r²SCAN gives ordered Mg₀.₅Zn₀.₅Ir₂Ga in No. 123 a mean Bader basin volume (Mg) of 4.6 Å³, a mean Bader basin volume (Ir) of 19.1 Å³, a mean Bader basin volume (Zn) of 9.4 Å³ and a mean Bader basin volume (Ga) of 10.1 Å³.
r²SCAN predicts that Ba₃Au₈ in No. 71 has a mean Bader basin volume (Ba) of 26.4 Å³ and a mean Bader basin volume (Au) of 26.9 Å³.
r²SCAN predicts that Ti2BiS in R3m has a mean Bader basin volume (Ti) of 11.2 Å³, a mean Bader basin volume (Bi) of 30.7 Å³ and a mean Bader basin volume (S) of 21.1 Å³.
r²SCAN predicts that LaRh₂Ga₅ in No. 71 has a mean Bader basin volume (La) of 22.9 Å³, a mean Bader basin volume (Rh) of 20.5 Å³ and a mean Bader basin volume (Ga) of 16.3 Å³.
r2SCAN+rVV10 gives ZnInAlTeSe₃ in No. 1 a mean Bader basin volume (Zn) of 15.3 Å³, a mean Bader basin volume (In) of 21.4 Å³, a mean Bader basin volume (Al) of 6.8 Å³, a mean Bader basin volume (Te) of 40.8 Å³ and a mean Bader basin volume (Se) of 34.6 Å³.
r2SCAN+U gives Sr5Ti5O13 in P-1 a mean Bader basin volume (Sr) of 16.2 Å³, a mean Bader basin volume (Ti) of 9.8 Å³ and a mean Bader basin volume (O) of 13.3 Å³.
r²SCAN gives Ta₃Cr₈Ga in No. 156 a mean Bader basin volume (Ta) of 15.2 Å³, a mean Bader basin volume (Cr) of 12.5 Å³ and a mean Bader basin volume (Ga) of 14.7 Å³.
r²SCAN predicts that La₂Ni₈P in No. 38 has a mean Bader basin volume (La) of 19.2 Å³, a mean Bader basin volume (Ni) of 13.1 Å³ and a mean Bader basin volume (P) of 15.7 Å³.